Calculations on Ta₂CdC (tantalum cadmium carbide) (P6₃/mmc) with hybrid DFT (HSE06) yield a unit cell volume of 123.6 Å³ and a number of atoms in the cell of 8.
With DFT (LDA), we obtain for CaSbTe₂F (P4/nmm) a unit cell volume of 257.1 Å³ and a number of atoms in the cell of 10.
Calculations on Mg₂ZrTa₂O₉ (magnesium zirconium tantalum oxide) (R3̄c) with hybrid DFT (HSE06) yield a cell volume (hexagonal axes) of 972.7 Å³, a number of formula units Z of 6 and a volume per atom of 11.58 Å³.
Calculations on Tl₂ZnSnTe₄ (thallium zinc tin telluride) (I4̄2m) with r2SCAN+rVV10 yield a cell volume of 507.4 Å³ and a number of atoms in the cell of 16.
With DFT (PBEsol), we obtain for BaCdSbF (P4/nmm) a cell volume V of 199.7 Å³ and a number of atoms in the cell of 8.
With DFT (r2SCAN), we obtain for LiInSb (lithium indium antimonide) (P3̄m1) a volume of the conventional unit cell of 166.4 Å³, a number of atoms in the cell of 6 and a volume per atom of 27.73 Å³.
With MACE-MPA-0 (machine-learned potential), we obtain for intermetallic Os₂Fe₄GaSn (Amm2) a unit cell volume of 220.2 Å³ and a number of formula units Z of 2.
Calculations on CsBr₃ (cesium bromide) (R3̄m) with r2SCAN0 yield a unit cell volume (hexagonal axes, Z = 3) of 702.3 Å³ and a volume per atom of 58.53 Å³.
With HSE12, we obtain for Ta₆CN₅ (P3̄1m) a unit cell volume (12 atoms) of 126.2 Å³.
Calculations on diamond cubic Sn with DFT (LDA) yield a unit-cell volume of 270.0 Å³ and a number of atoms in the cell of 8.
Calculations on intermetallic NbMo₃ (R3̄m) with DFT (r2SCAN) yield a unit cell volume (hexagonal axes, 12 atoms) of 194.0 Å³.
Calculations on Rb4Nb9O16 (Fmm2) with DFT (r2SCAN) yield a unit-cell volume of 1651 Å³ and a number of formula units Z of 4.
Calculations on CoZrCl₇ (cobalt zirconium chloride) (C2/m) with r2SCAN+rVV10 yield a cell volume V of 879.1 Å³ and a number of atoms in the cell of 36.
Calculations on intermetallic SnCu₂ (I4/mmm) with DFT (PBEsol) yield a volume of the conventional unit cell of 91.27 Å³ and a number of atoms in the cell of 6.
Calculations on intermetallic Sc₃Pt₂ (P3̄m1) with AM05 yield a volume of the conventional unit cell (Z = 1) of 99.08 Å³.
Calculations on Cu₄MnTe₄ (copper manganese telluride) (I4̄2m) with PET-OMat-S (machine-learned potential) yield a volume of the conventional unit cell (18 atoms) of 426.5 Å³.
With DFT (PBEsol), we obtain for Fe₆GaH (iron gallium hydride) (R3̄) a cell volume V (hexagonal axes, 24 atoms) of 242.2 Å³.
Calculations on Mg3SeTe2 (P3m1) with PET-MAD-S 1.6 (machine-learned potential) yield a conventional cell volume of 186.8 Å³ and a number of atoms in the cell of 6.
Calculations on CsCl-type CaPd with hybrid DFT (HSE06) yield a volume of the conventional unit cell (Z = 1) of 44.38 Å³.
Calculations on In7N3P3As (Imm2) with PET-OMAD-S (machine-learned potential) yield a unit-cell volume of 588.1 Å³ and a number of formula units Z of 2.
With r2SCAN+rVV10, we obtain for NiC2O4 (P21/c) a conventional cell volume (14 atoms) of 133.0 Å³.
With hybrid DFT (HSE06), we obtain for YInSc₂Te₂ (yttrium indium scandium telluride) (P4mm) a conventional cell volume of 158.9 Å³ and a number of atoms in the cell of 6.
Calculations on rock salt LaN (Fm3̄m) with DFT (PBEsol) yield a cell volume V of 144.5 Å³ and a number of formula units Z of 4.
Calculations on intermetallic RuNi (P4/nmm) with DFT (PBEsol) yield a cell volume (Z = 2) of 47.81 Å³ and a volume per atom of 11.95 Å³.
Calculations on intermetallic Y₄FeRuCo₂ (Pm) with DFT (PBEsol) yield a cell volume of 161.3 Å³ and a number of formula units Z of 1.
With DFT (r2SCAN), we obtain for TaNb₂Fe₅B₂ (tantalum niobium iron boride) (P4/mbm) a volume of the conventional unit cell (Z = 2) of 229.2 Å³.
Calculations on Si with DFT (r2SCAN) yield a unit cell volume (8 atoms) of 161.0 Å³.
With hybrid DFT (HSE06), we obtain for ZrTaV6 (Amm2) a unit cell volume of 241.7 Å³, a number of formula units Z of 2 and a volume per atom of 15.11 Å³.
With rev-vdW-DF2, we obtain for SnBr₄ (tin bromide) (P2₁/c) a cell volume (Z = 4) of 718.8 Å³.
Calculations on intermetallic LaGaBi₂ (P6/mmm) with r2SCAN+rVV10 yield a unit cell volume of 701.3 Å³ and a number of atoms in the cell of 24.
With DFT (r2SCAN), we obtain for intermetallic Pd₅ZnBi (P4/mmm) a cell volume (7 atoms) of 119.9 Å³.
With BEEF-vdW, we obtain for intermetallic Ta₂NbW₅ (P4̄m2) a unit cell volume (8 atoms) of 134.5 Å³.